DFT results

Ba₂Be₂Al₂O₇ (R-3m)
functional: PBE
conventional cell volume (hexagonal axes): 634.1 Å³
number of formula units Z: 3

FeRh3Bi12 (R-3)
functional: LDA
conventional cell volume (hexagonal axes): 1286 Å³
number of formula units Z: 3

Li2Cu3Ni3 (Fmmm)
functional: TM
volume of the conventional unit cell: 344.7 Å³
number of atoms in the cell: 32

Al₄N₂PAs (I-42m)
functional: PET-OMat-S (machine-learned potential)
unit-cell volume: 248.4 Å³
number of formula units Z: 2
volume per atom: 15.52 Å³

CuVF₄ (I4₁md)
functional: r2SCAN+rVV10
conventional cell volume: 280.1 Å³
number of formula units Z: 4

CeMgZr₃N₆ (Cmc2₁)
functional: r2SCAN
unit cell volume (Z = 4): 554.8 Å³

LaLuScAlO₆ (R3)
functional: PBEsol
cell volume V (hexagonal axes, Z = 3): 378.5 Å³

Li₃Ba₂GaBi₄ (P-4m2)
functional: r2SCAN+rVV10
unit-cell volume (10 atoms): 282.0 Å³

FePt (Imm2)
functional: MACE-MPA-0 (machine-learned potential)
volume of the conventional unit cell (Z = 8): 225.9 Å³
volume per atom: 14.12 Å³

IrCo (Pm-3m)
functional: PET-OMat-S (machine-learned potential)
remark: not the ground state
cell volume: 25.70 Å³
number of atoms in the cell: 2

Mg₂SnS₃ (P-3m1)
functional: PET-OMat-S (machine-learned potential)
unit cell volume: 121.8 Å³
number of formula units Z: 1

In₄AlSb₄As (P1)
functional: PET-OMat-S (machine-learned potential)
unit cell volume: 336.2 Å³
number of formula units Z: 1
volume per atom: 33.62 Å³

TaNbZn₆ (P4/mmm)
functional: r2SCAN
volume of the conventional unit cell: 118.1 Å³
number of formula units Z: 1
volume per atom: 14.76 Å³

CuPt-ordered InP₀.₅As₀.₅
functional: PET-OMat-S (machine-learned potential)
unit cell volume (hexagonal axes, 12 atoms): 336.3 Å³

Mg2CdZn3O6 (Pm)
functional: MACE-MPA-0 (machine-learned potential)
volume of the conventional unit cell (12 atoms): 127.0 Å³

MoPtGa3Al3 (Cmmm)
functional: r2SCAN
cell volume V: 590.1 Å³
number of atoms in the cell: 32